Calculated properties

compound & symmetry & theory & result \\
\hline
Hf2RuOs & No. 225 & r2SCAN+rVV10 & volume of the unit cell (Z = 4) 269.0 Å³ \\
GeClF3 & No. 36 & r2SCAN+rVV10 & volume of the unit cell (20 atoms) 367.0 Å³; volume per atom 18.35 Å³ \\
Ba4AuAg2 & No. 12 & r2SCAN & volume of the unit cell 586.0 Å³; number of atoms in the cell 14 \\
LaInSi2 & No. 164 & r2SCAN & volume of the unit cell 190.2 Å³; number of atoms in the cell 8 \\
PbSnCSe & No. 160 & rev-vdW-DF2 & volume of the unit cell (hexagonal axes, 12 atoms) 310.7 Å³ \\
ScGa2N3 & No. 36 & r2SCAN & volume of the unit cell (Z = 4) 294.5 Å³ \\
Ba2SnTe3 & No. 15 & HSE06 & volume of the unit cell 975.9 Å³; number of atoms in the cell 24; volume per atom 40.66 Å³ \\
MgZnSnGeO6 & No. 146 & rigid-ion Morse (force field) & volume of the unit cell (hexagonal axes) 316.6 Å³; number of formula units Z 3 \\
CdAlSiN3 & No. 4 & PET-MAD-S 1.6 (machine-learned potential) & volume of the unit cell (12 atoms) 136.2 Å³ \\
YZr2Pt2Rh & I4mm & PBEsol & volume of the unit cell (Z = 4) 452.4 Å³; volume per atom 18.85 Å³ \\
BaNiO3 & No. 186 & MACE-MPA-0 (machine-learned potential) & volume of the unit cell (Z = 2) 136.8 Å³ \\
Ba2InTaO6 & No. 225 & r2SCAN+D3(BJ)-ATM & volume of the unit cell 569.4 Å³; number of atoms in the cell 40; volume per atom 14.24 Å³ \\